{"compound": "LiYSSe", "space_group": "R3m, no. 160", "method": "r²SCAN+D3(BJ)", "lowest ω_opt(Γ) (< 0 if imaginary) [1/cm]": 138.6, "average electronic part of the relative permittivity": 5.793, "static refractive index n(0) averaged over directions": 2.407, "birefringence Δn (n_e − n_o)": -0.201}
{"compound": "zinc tantalate", "space_group": "P4₂/mnm, no. 136", "system": "-1.5% [001] uniaxial strain", "method": "GGA-PBEsol", "lowest ω_opt(Γ) (< 0 if imaginary) [1/cm]": 33.55, "average electronic part of the relative permittivity": 5.625, "static refractive index n(0) averaged over directions": 2.372, "birefringence Δn (n_e − n_o)": 0.069}
{"compound": "magnesium gallium bismuth oxide (Mg₂GaBiO₆)", "space_group": "R3, no. 146", "method": "GGA-PBEsol", "lowest ω_opt(Γ) (< 0 if imaginary) [1/cm]": 173.9}
{"compound": "ordered Ti₂Mo₀.₅W₀.₅Al₃", "space_group": "C2/m, no. 12", "system": "+0.8% [010] uniaxial strain", "method": "PET-OMat-S (machine-learned potential)", "lowest ω_opt(Γ) (< 0 if imaginary) [1/cm]": 112.3}
{"compound": "strontium silver selenide (SrAg₂Se₂)", "space_group": "P3̄m1, no. 164", "method": "PET-OMat-S (machine-learned potential)", "lowest ω_opt(Γ) (< 0 if imaginary) [1/cm]": 44.49}
{"compound": "C₄H₄N₈O₂", "space_group": "P2₁/c, no. 14", "method": "HSE06+D3(BJ)", "lowest ω_opt(Γ) (< 0 if imaginary) [1/cm]": 45.31}
{"compound": "Ag₂HgGeTe₄", "space_group": "I4̄2m, no. 121", "system": "in the Ag₂HgSnTe₄ lattice", "method": "GGA-PBEsol", "lowest ω_opt(Γ) (< 0 if imaginary) [1/cm]": 28.95}
{"compound": "NiPt₂Au₉ intermetallic", "space_group": "C2/m, no. 12", "system": "(001)-plane biaxial strain: +1.5%", "method": "PET-OMat-S (machine-learned potential)", "lowest ω_opt(Γ) (< 0 if imaginary) [1/cm]": 41.77}
{"compound": "Ga₇PAs₄Sb₂", "space_group": "R3m, no. 160", "method": "r2SCAN meta-GGA", "lowest ω_opt(Γ) (< 0 if imaginary) [1/cm]": 32.08, "lattice thermal conductivity at 300 K, averaged over x, y and z [W/m·K]": 20.91, "300 K lattice thermal conductivity (LTC) transverse to the c axis [W/m·K]": 23.91, "lattice thermal conductivity κ_L along c at 300 K [W/m·K]": 14.90, "directionally averaged lattice thermal conductivity at 300 K without isotope scattering [W/m·K]": 21.37}
{"compound": "MnAu₄ intermetallic", "space_group": "I4/m, no. 87", "system": "in the TiAu₄ lattice", "method": "r2SCAN meta-GGA", "lowest ω_opt(Γ) (< 0 if imaginary) [1/cm]": 59.22}
{"compound": "scandium yttrium aluminum nitride (Sc₂YAl₂N₅)", "space_group": "R3m, no. 160", "system": "under biaxial strain of +3% in the (0001) plane, other dimensions fixed", "method": "r2SCAN meta-GGA", "lowest ω_opt(Γ) (< 0 if imaginary) [1/cm]": 60.81}
{"compound": "NbZrW", "space_group": "Imma", "method": "HSE06 hybrid DFT", "lowest ω_opt(Γ) (< 0 if imaginary) [1/cm]": 57.01}